First-principles data

When 119Sn Mössbauer spectroscopy of YCuSnSeS2 (Cmcm) is calculated with r2SCAN, the isomer shift against CaSnO3 or SnO2 (Sn) is 4.03 mm/s, the quadrupole splitting (Sn) is -0.40 mm/s, the field gradient Vzz (Sn) is 4.67 ×10²¹ V/m² and the field gradient's asymmetry (Sn) is 0.38.
We ran r2SCAN on 119Sn Mössbauer spectroscopy of Ca2Pt2Sn (C2/c) and found that its isomer shift against CaSnO3 or SnO2 (Sn) is 1.70 mm/s, its quadrupole splitting (Sn) is 0.41 mm/s, its field gradient Vzz (Sn) is -4.84 ×10²¹ V/m² and its field gradient's asymmetry (Sn) is 0.31.
When Li2SrZn4 (I4/mmm) is calculated with r2SCAN, the theoretical band gap is 0.00 eV.
When CsCuMgTe3 (Cmcm) is calculated with r²SCAN, from the optical spectrum, the plasma energy of the free electrons is 3.81 eV.
We ran LDA on Ga_Si in Cu2SiO3 (Cmc21) (1 of 6 replaced) (remark: doubtful) and found that its net spin moment of the cell is 0.350 μB and its largest spin moment on one atom is 0.034 μB.
We ran r2SCAN on Nb2V3Fe (R-3m) and found that its volume is 14.6 Å³ per atom.
We ran r²SCAN+U with independent particles and HSE06's gap, where absorption reaches 1 per μm on HfV2O6 (Pbcn) (gap: HSE06, wavelength: 589, thickness: 500) (remark: by direct transitions alone, 0.21 eV above the indirect gap) and found that its photon energy at which absorption reaches 1 per μm is 2.32 eV.
When Sr2Zn2Sb2O (P63/mmc) is calculated with HSE06+SOC, the undoped carriers of each sign (600 K) is 3e+15 per cm³ and the undoped carriers of each sign (900 K) is 1.2e+17 per cm³.
When the (011) facet of Sc5As4Se (Immm) (top layer half a plane of Se, then Sc) is calculated with r2SCAN, the tensile surface stress averaged over directions is 0.7 N/m.
We ran rVV10 on SnTe2 (P-3m1) and found that its density is 6.302 g/cm³, its mean distance to the nearest neighbour is 3.119 Å, its lattice constant a is 4.451 Å, its lattice constant c is 5.742 Å and its mean distance from the Sn site to its 6 nearest neighbours is 3.119 Å.
We ran r2SCAN on Bi2CrS4 (C2/m) (remark: has imaginary modes; without LO-TO splitting) and found that its highest zone-center phonon frequency is 322 cm⁻¹.
When hcp Zn (P63/mmc) is calculated with PBEsol, the elastic constant C33 is 79.6 GPa, the elastic constant C44 is 44.5 GPa and the elastic constant C66 is 70.7 GPa. In experiments on it, the C33 is 61 GPa (hcp), the C44 is 38.3 GPa (hcp, single crystal, 298 K) and the C66 is 63 GPa (single crystal).